Computed values

1. rhombohedral TlYTe2 [#166]: PBE0@PBE calculated lowest direct band-gap energy E_dir 2.531 eV